Computed values

| compound | space group | functional | result |
|---|---|---|---|
| Sr6Ag5Zn | Cmmm | DFT (r2SCAN) | Ag 4d orbital occupancy per atom 9.9; silver 4d band centre (filled states only, Fermi level at zero) -4.90 eV; Zn 3d orbital occupancy per atom 10; zinc 3d band centre (filled states only, Fermi level at zero) -7.25 eV |
| Sr4Pd3Zn | Pmm2 | DFT (r2SCAN) | Pd 4d orbital occupancy per atom 9.7; palladium 4d band centre (filled states only, Fermi level at zero) -2.65 eV; Zn 3d orbital occupancy per atom 10; zinc 3d band centre (filled states only, Fermi level at zero) -7.45 eV |
| Cs3Sr2UO6 | C2/m | r²SCAN+U | Cs 5p orbital occupancy per atom 5.9; centre of gravity of the occupied Cs 5p states with respect to the top of the valence band -9.31 eV; U 6d orbital occupancy per atom 1.7; centre of gravity of the occupied U 6d states with respect to the top of the valence band -3.39 eV; U 5f orbital occupancy per atom 2.6; centre of gravity of the occupied U 5f states with respect to the top of the valence band -1.40 eV |
| Y2RuGa8 | P4/mmm | DFT (r2SCAN) | Y 4d orbital occupancy per atom 2.5; yttrium 4d band centre (filled states only, Fermi level at zero) -2.71 eV; Ru 4d orbital occupancy per atom 7.5; ruthenium 4d band centre (filled states only, Fermi level at zero) -2.43 eV; Ga 4s orbital occupancy per atom 1.1; gallium 4s band centre (filled states only, Fermi level at zero) -6.34 eV |